At the r2SCAN+rVV10 level, Rb3CuSe2 (space group R-3c) shows an energy of formation of -1.03 eV/atom.
According to r2SCAN+rVV10, Fr2NaGdCl6 (space group Fm-3m) has an energy of formation of -2.50 eV/atom.
At the r2SCAN meta-GGA level, Y2Zr3Rh2 (space group C2/m) shows an energy of formation of -0.51 eV/atom.
At the DFT (PBEsol) level, CsRbThGeS4 (space group P2/m) shows an energy of formation of -1.32 eV/atom.
At the r2SCAN meta-GGA level, TaW3 (space group Cmmm) shows an energy of formation of -0.06 eV/atom.
At the r2SCAN meta-GGA level, Fe2CoB2 (space group P4/mbm) shows an energy of formation of -0.23 eV/atom.
According to r2SCAN meta-GGA, ScZr3Rh4 (space group Pmmm) has an energy of formation of -0.87 eV/atom.
According to r2SCAN meta-GGA, Hf3P2 (space group Pnma) has an energy of formation of -1.26 eV/atom.
Experimentally, Ba(H2PO2)2 (phase not stated) has a formation enthalpy of -1762.3 kJ/mol (298 K). According to r2SCAN+rVV10, barium hypophosphite (space group Ccce) has an energy of formation of -1.65 eV/atom.
According to r2SCAN+U, Cu3Mn4O12 (space group Immm) has an energy of formation of -1.34 eV/atom.
According to r2SCAN meta-GGA, KHf2SbSe6 (space group P-31m) has an energy of formation of -1.28 eV/atom.
According to r2SCAN+rVV10, C10H14MnN8O2 (space group P-1) has an energy of formation of -0.17 eV/atom.
According to r2SCAN meta-GGA, Nb11FeSi24 (space group C222) has an energy of formation of -0.47 eV/atom.
At the r2SCAN meta-GGA level, Heusler LiNi2Ge shows an energy of formation of -0.33 eV/atom.
According to r2SCAN+rVV10, CsNi3Ge4 (space group R-3m) (spin polarization neglected) has an energy of formation of -0.19 eV/atom.
At the TM level, Nb6CuP2 (space group P-62m) shows an energy of formation of -0.49 eV/atom.